Calculated properties

MgMnS$_{2}$ in No. 115, temperature: 300 / HSE06 hybrid DFT (remark: without scattering by spins) / largest eigenvalue of the κ$_{l}$ tensor at 300 K (HSE06 + BTE) 19.05 W/m·K / orientation-averaged phonon thermal conductivity at 300 K excluding phonon-isotope scattering (BTE with the HSE06 hybrid functional) 18.62 W/m·K / lattice thermal conductivity along the a axis at 300 K from the Boltzmann transport equation with HSE06 19.05 W/m·K / HSE06 phonon thermal conductivity in the b direction at 300 K from Boltzmann transport theory 19.05 W/m·K / HSE06 κ$_{ph}$(300 K) along the crystallographic c axis from the Peierls–Boltzmann equation 17.08 W/m·K
CuFe$_{4}$Pt$_{15}$ in No. 123 / r2SCAN meta-GGA / distance between the nearest iron and platinum atoms 2.71 angstrom / Pt–Pt nearest-neighbor distance 2.73 angstrom / distance between the nearest platinum and copper atoms 2.74 angstrom
In2TeSe4 in I4/m, electrons / r²SCAN+SOC / thermopower S with 1e+18 carriers/cm³ at 900 K -597 μV/K / thermopower S with 1e+19 carriers/cm³ at 900 K -400 μV/K / thermopower S with 1e+20 carriers/cm³ at 900 K -217 μV/K / thermopower S with 1e+21 carriers/cm³ at 900 K -103 μV/K
La2CuGa in Pmmn / r2SCAN meta-GGA / ε$_{2}$ at 3 eV excluding the intraband (Drude) term 13 / ε$_{2}$ at 5 eV excluding the intraband (Drude) term 7.6
P4/mbm V3B2(110) on Immm Nb3B4(101) / r²SCAN+rVV10 / work of separation W$_{sep}$ 5.13 J m-2 / closest atomic contact across the interface 2.10 angstrom / contact potential difference Φ(V$_{3}$B$_{2}$) − Φ(Nb$_{3}$B$_{4}$) 0.333 eV
Mo (100) contact to TiO$_{2}$ (100) (P4$_{2}$/mnm) / r²SCAN+rVV10 with HSE06 band edges (remark: this method failed a lab check: a barrier's change between two metals on one substrate) / electron injection barrier 0.455 eV / hole injection barrier 2.92 eV
Y2Pd4Zn3 in Cmce / r2SCAN meta-GGA / spectral width of the hyperbolic regime 0.00 eV / absorptive part ε$_{2}$ of the interband dielectric function averaged from 800 to 2500 nm 50
Cu$_{2}$Se$_{3}$SiTeZn in No. 8, 300 K / r2SCAN meta-GGA / κ$_{lat}$ 5.3 W/m·K / isotope-pure lattice thermal conductivity (LTC) 5.3 W/m·K / κ$_{ph}$ with boundary scattering for 100 nm grains 2.4 W/m·K / lattice thermal diffusivity (D$_{lat}$) 3.1 mm²/s / constant-volume heat capacity 1.73 MJ/(m³ K) / heat-capacity-weighted anharmonic phonon linewidth as a percentage of frequency 2.1